Computed values

Formula	Symmetry	System	expt.	Functional	Result
Na2MgH4	I4/mmm	-	-	r2SCAN+rVV10	volume 12.0 Å³/atom
orthorhombic Ba(OH)F	Imm2	-	-	r2SCAN+rVV10	static dielectric constant 10.8
orthorhombic Al4As2O9	Pbam	-	-	r2SCAN+rVV10	density 3.99 g/cm³; energy above competing phases -2 meV/atom; cohesive energy 5.80 eV/atom
monoclinic Ga2Al3P2As3	Cm	-	-	GGA-PBE	calculated smallest direct gap 1.528 eV
rhombohedral LiLuHgTe3	R3m	-	-	HSE	calculated least direct gap 1.47 eV
orthorhombic IrCuAl2	Cmme	-	-	r²SCAN	calculated band gap 0.00 eV
scheelite-type BaWO4	I41/a	-	-	HSE06@PBE	calculated smallest direct gap 6.509 eV
orthorhombic molybdic oxide (MoO3)	Cmcm	-	-	r2SCAN+rVV10	lowest optical vibration at Γ 94 cm⁻¹; highest vibration at Γ, with the longitudinal shift 1000 cm⁻¹; mean frequency of the polar vibrations 130 cm⁻¹
2H-SiC	P63mc	+1.5% biaxial strain in the (0001) plane	unstrained SiC (4H, P63mc): hole mobility = 120 cm²/(V s) (300 K, maximum); unstrained SiC (phase not stated): electron mobility = 400 cm²/(V s)	PBEsol on HSE06 bands with spin–orbit coupling	electron mobility at 300 K (mean over directions) 1463 cm²/(V s); electron mobility at 300 K (in the strained plane, on average) 1197 cm²/(V s); electron mobility at 300 K (normal to the strained plane) 1994 cm²/(V s); hole mobility at 300 K (mean over directions) 231.4 cm²/(V s); hole mobility at 300 K (in the strained plane, on average) 136.5 cm²/(V s); hole mobility at 300 K (normal to the strained plane) 421.4 cm²/(V s)
monoclinic Cr2VS4	C2/m	-	-	r2SCAN+rVV10	formation energy -1.17 eV/atom
cubic boron monoarsenide	-	-	a = 4.777 Å	GGA-PBEsol	mean distance to the nearest neighbour 2.070 Å; lattice constant a 4.780 Å; mean distance from the B site to its 4 nearest neighbours 2.070 Å
tetragonal TiRu3Os2Al4	P4/mmm	-	-	r²SCAN	magnetic moment 0.00 μB/atom